Computed values

Zr<sub>3</sub>Ge (space group P4<sub>2</sub>/n) by r2SCAN meta-GGA => √⟨u²⟩ per Cartesian component for Zr at 0 K 0.038 Å, √⟨u²⟩ per Cartesian component for Ge at 0 K 0.038 Å
Ca2TaMoO6 (space group P21/m), (10-1) surface by r2SCAN+U => VBM depth below vacuum 3.25 eV
NiPd<sub>2</sub>As<sub>2</sub> (space group Ibam) by r2SCAN meta-GGA => zz component of the Ni electric-field-gradient tensor in its principal axis system -3.69 ×10²¹ V/m², quadrupole asymmetry parameter for nickel 0.52, size of the Ni NMR quadrupolar coupling C<sub>Q</sub> 14.5 MHz, max. NQR freq. (Ni) 7.55 MHz, zz component of the As electric-field-gradient tensor in its principal axis system -3.96 ×10²¹ V/m², quadrupole asymmetry parameter for arsenic 0.40
HgZn<sub>5</sub>Te<sub>6</sub> (space group P3m1) by DFT-LDA => hole effective mass m<sub>h</sub>* harmonically averaged over directions 0.175 m_e
C<sub>13</sub>H<sub>19</sub>NO<sub>2</sub> (space group P-1) by r2SCAN+rVV10 => per-atom electron population of the occupied C(2p) states 2.9, mean energy of the filled carbon 2p states measured from the valence band edge -5.37 eV, per-atom electron population of the occupied H(1s) states 0.7, mean energy of the filled hydrogen 1s states measured from the valence band edge -5.63 eV, per-atom electron population of the occupied O(2p) states 4.6, mean energy of the filled oxygen 2p states measured from the valence band edge -3.81 eV
RbSnP (space group P6<sub>3</sub>mc) by HSE06 hybrid DFT => computed direct band gap 1.20 eV, computed electronic band gap E<sub>g</sub> with SOC included 1.19 eV
TbOsB<sub>4</sub> (space group Pbam) by r2SCAN meta-GGA => average QTAIM atomic volume of Tb 13.6 Å3, average QTAIM atomic volume of Os 15.2 Å3, average QTAIM atomic volume of B 8.2 Å3
Ho<sub>2</sub>SiO<sub>4</sub>Se (space group Pbcm) by r2SCAN meta-GGA => √⟨u²⟩ per Cartesian component for Ho at 0 K 0.032 Å, √⟨u²⟩ per Cartesian component for Si at 0 K 0.039 Å, √⟨u²⟩ per Cartesian component for O at 0 K 0.053 Å, √⟨u²⟩ per Cartesian component for Se at 0 K 0.042 Å
Lu<sub>5</sub>Ge<sub>3</sub> (space group P6<sub>3</sub>/mcm) by r2SCAN meta-GGA => average partial charge on lutetium by Bader partitioning 1.30 e, average partial charge on germanium by Bader partitioning -2.16 e
Ruddlesden-Popper barium orthostannate (space group I4/mmm), electrons in the conduction band by HSE06 with spin–orbit coupling => max. power factor/τ (T = 300 K) 2.5 ×10¹⁰ W/(m K² s), max. power factor/τ (T = 600 K) 7.0 ×10¹⁰ W/(m K² s), max. power factor/τ (T = 900 K) 13 ×10¹⁰ W/(m K² s)
BaPd (space group Pnma) by r2SCAN meta-GGA => second-order elastic constant C<sub>44</sub> 19.6 GPa, second-order elastic constant C<sub>55</sub> 13.4 GPa, second-order elastic constant C<sub>66</sub> 15.7 GPa
SmY3V4O16 (space group C222) by r2SCAN meta-GGA => electron effective mass along the a axis 1.0 m_e, electron effective mass along c 1.4 m_e, electron effective mass along b 1.4 m_e
Ag<sub>2</sub>GeTeO<sub>6</sub> (space group R3) by r2SCAN+rVV10 => V/N 12.7 Å^3/atom
MgAu<sub>2</sub>Al (space group Fm-3m) by r2SCAN meta-GGA => CIELAB lightness 93, a* coordinate in CIELAB color space -3, colour coordinate b* -1, CIELAB chroma 3
YbCuBi (space group P6<sub>3</sub>/mmc) by r2SCAN meta-GGA => ΔH<sub>f</sub> -0.54 eV/atom
Sr4Ti5Si4O22 (space group C2/m) by r2SCAN meta-GGA => static dielectric constant κ 20.7
Ba<sub>2</sub>ZnAs<sub>2</sub> (space group P2<sub>1</sub>/c) by r2SCAN+rVV10 => ΔH<sub>f</sub> -1.07 eV/atom
Co<sub>4</sub>Si (space group I4/m) by r2SCAN meta-GGA => d ln μ/d ln V of the magnetic moment μ 0.74, bulk modulus 179 GPa
CaMgIn<sub>3</sub> (space group I-4m2) by r2SCAN meta-GGA => ΔH<sub>f</sub> -0.37 eV/atom
K3Au3Sb2 (space group R-3m), Tb on Au's site by r2SCAN+rVV10 with HSE06 band edges => ZPL of the conduction-band-to-defect transition (initial charge state +2) 0.86 eV, reorganization energy for electron capture by the q = +2 defect 0.13 eV, luminescence peak if a centre of charge +2 captures an electron radiatively 0.73 eV, PL band width W(300 K) for electron capture by the +2 state 0.19 eV
FePtPd2 (space group P3m1) by v2-sregTM => total magnetic moment per atom 0.95 μB per atom
calcium oxide (100) (Fm-3m)/indium(I) iodide (010) (Cmcm) by r2SCAN+rVV10 => work of interfacial separation 0.386 J/m², shortest film–substrate distance 3.07 Å, interface dipole Δ -0.708 eV
CsNaMnCl<sub>6</sub> (space group P312) by r2SCAN+U+rVV10 => m(Mn) 3.15 Bohr magnetons, m(Cl) -0.05 Bohr magnetons
HfTa<sub>2</sub>P (space group Cmcm) by r2SCAN meta-GGA => worst-axis resistivity scaling figure of merit ρ<sub>0</sub> × λ 18.2 ×10⁻¹⁶ Ω m²